Calculated properties

Compound & Symmetry & Theory & Result \\
\hline
Sr2Ca5Ag2 & Cmce, No. 64 & r2SCAN & EFG Vzz (Sr) -1.72 ×10²¹ V/m²; magnitude of the Sr quadrupole coupling constant 12.7 MHz; highest Sr NQR frequency 2.11 MHz; EFG Vzz (Ag) -4.03 ×10²¹ V/m² \\
Sr2Au3ZnSb4 & P-4m2 & r2SCAN+rVV10 & EFG Vzz (Sr) 1.44 ×10²¹ V/m²; EFG asymmetry parameter η at the Sr site 0.42; magnitude of the Sr quadrupole coupling constant 10.6 MHz; highest Sr NQR frequency 1.75 MHz; EFG Vzz (Zn) -2.56 ×10²¹ V/m²; EFG asymmetry parameter η at the Zn site 0.00 \\
Ti4TaBi2 & I4/mcm, No. 140 & r2SCAN & EFG Vzz (Ti) -1.78 ×10²¹ V/m²; EFG asymmetry parameter η at the Ti site 0.60; magnitude of the Ti quadrupole coupling constant 10.6 MHz; highest Ti NQR frequency 2.19 MHz; EFG Vzz (Ta) -12.2 ×10²¹ V/m²; EFG asymmetry parameter η at the Ta site 0.97 \\
Tl3MnCl7 & P4/mbm, No. 127 & r2SCAN+U+rVV10 & EFG Vzz (Mn) -1.38 ×10²¹ V/m²; EFG asymmetry parameter η at the Mn site 0.44; magnitude of the Mn quadrupole coupling constant 11.0 MHz; highest Mn NQR frequency 3.20 MHz \\
ZnCr2O6 & C2/m, No. 12 & r2SCAN+U & EFG Vzz (Zn) 3.29 ×10²¹ V/m²; EFG asymmetry parameter η at the Zn site 0.63; magnitude of the Zn quadrupole coupling constant 9.69 MHz; highest Zn NQR frequency 2.73 MHz; EFG Vzz (Cr) 8.26 ×10²¹ V/m²; EFG asymmetry parameter η at the Cr site 0.57 \\
K4NaPa3Se8 & R-3m, No. 166 & r2SCAN+rVV10 & EFG Vzz (Na) 0.17 ×10²¹ V/m²; EFG asymmetry parameter η at the Na site 0.00; magnitude of the Na quadrupole coupling constant 0.438 MHz; highest Na NQR frequency 0.219 MHz \\
LaYPtCu & Amm2, No. 38 & r2SCAN & EFG Vzz (La) 3.35 ×10²¹ V/m²; magnitude of the La quadrupole coupling constant 16.7 MHz; highest La NQR frequency 3.57 MHz; EFG Vzz (Y) 5.49 ×10²¹ V/m²; EFG asymmetry parameter η at the Y site 0.21 \\
CaMgF4 & Cmc21, No. 36 & r2SCAN & EFG Vzz (Ca) 4.09 ×10²¹ V/m²; EFG asymmetry parameter η at the Ca site 0.07; magnitude of the Ca quadrupole coupling constant 4.03 MHz; highest Ca NQR frequency 0.863 MHz; EFG Vzz (Mg) -0.57 ×10²¹ V/m²; EFG asymmetry parameter η at the Mg site 0.58 \\
YAuSb & P3m1, No. 156 & r2SCAN+rVV10 & EFG Vzz (Y) 3.49 ×10²¹ V/m²; EFG asymmetry parameter η at the Y site 0.00; EFG Vzz (Sb) -4.00 ×10²¹ V/m²; EFG asymmetry parameter η at the Sb site 0.00; magnitude of the Sb quadrupole coupling constant 52.5 MHz; highest Sb NQR frequency 15.8 MHz \\
KPrTe4 & P4/nbm, No. 125 & r2SCAN+rVV10 & EFG Vzz (K) -0.26 ×10²¹ V/m²; EFG asymmetry parameter η at the K site 0.00; magnitude of the K quadrupole coupling constant 0.381 MHz; highest K NQR frequency 0.190 MHz; EFG Vzz (Te) 72.6 ×10²¹ V/m²; EFG asymmetry parameter η at the Te site 0.15 \\
Zr2AuAl & P4/mmm, No. 123 & r2SCAN & EFG Vzz (Zr) 1.69 ×10²¹ V/m²; EFG asymmetry parameter η at the Zr site 0.00; magnitude of the Zr quadrupole coupling constant 7.17 MHz; highest Zr NQR frequency 2.15 MHz; EFG Vzz (Al) -2.71 ×10²¹ V/m²; EFG asymmetry parameter η at the Al site 0.00 \\
Sr2AuIn6 & P-3m1 & r2SCAN & EFG Vzz (Sr) 1.66 ×10²¹ V/m²; EFG asymmetry parameter η at the Sr site 0.00; magnitude of the Sr quadrupole coupling constant 12.2 MHz; highest Sr NQR frequency 2.04 MHz; EFG Vzz (In) 6.33 ×10²¹ V/m²; EFG asymmetry parameter η at the In site 0.96 \\